Computed values

MACE-MPA-0+D3(BJ) (machine-learned potential) predicts that InGaSeTe in P3m1 has a frequency of the lowest Γ-point optical mode (negative values denote imaginary frequencies) of 16.30 cm-1. PET-OMat-S (machine-learned potential) predicts that MgNbCo2 in P4/mmm has an elastic modulus C44 of 61.73 GPa, a VRH Poisson's ratio of 0.293, an aggregate compressional wave velocity VP of 5.144 km/s, a transverse wave speed cT in a polycrystalline solid of 2.786 km/s and a Debye temperature derived from elastic moduli of 379.6 K. PET-OMat-S (machine-learned potential) predicts that SrCa3Mg6Ga2 in R3m has an atomic volume of 27 Å³/atom. r2SCAN+rVV10 predicts that CaLaCuSe₃ in Pnma has an E above hull of 29 meV atom⁻¹, an E_coh of 4.90 eV per atom and a crystallographic density Dx of 5.60 g/cm3. r2SCAN+rVV10 gives C14H13Ag2NO5P2 in P-1 an elastic modulus c24 of -2.0 GPa, an elastic modulus c25 of 2.1 GPa, an elastic modulus c26 of 2.1 GPa, an elastic modulus c34 of 3.4 GPa, an elastic modulus c35 of -2.2 GPa and an elastic modulus c36 of 0.3 GPa. DFT-r2SCAN predicts that CsK₂NpO₄ in C2/m has a Nv at room temperature of 7.8e+20 per cm³, a splitting between the top valence band and the next same-spin band of 0.52 eV and a depth of the opposite-spin valence-band top below the VBM of 1.81 eV. HSE06+BSE gives NaYSSe in R3m (sheared by +1.5% between the [0001] and [11̄00] axes) an electron–hole binding energy of the lowest direct excitonic state of 0.540 eV, an energy of the first bright exciton of 3.260 eV, a lowest photon energy hν with α ≥ 10 μm⁻¹ of 3.091 eV, a reflectance at 589 nm of 20.37 % and a n at 589 nm of 2.645. DFT-HSE06 predicts that alpha-tetraphosphorus pentasulfide has a calculated energy band gap of 3.2 eV. PBEsol+D3(BJ) predicts that a sheet of Mg2Al2Se3Te2 in P-3m1 (2 layers) has an effective mass of electrons of 0.26 m_0. DFT-r2SCAN predicts that a random solid solution of Zr₀.₇₅Th₀.₂₅Ge₂ in Cmcm has a ΔEf of -0.6 eV per atom. DFT-r2SCAN gives a neutral vanadium monovacancy (v_V) in V₂Se₃ in P2₁/m (in the vanadium-rich limit, 2e position at fractional coordinates 0.11, 0.25, 0.14) a formation enthalpy of 3.0 eV. r2SCAN with HSE06 band edges gives an Al-for-Mg substitution (Al_Mg) in MgHgSi₂P₄ in I4̄ (optimal growth conditions for forming the defect) an E_f(q = +1, EF = E_VBM) of -0.96 eV and an E_f(q = 0, EF = E_VBM) of 1.21 eV.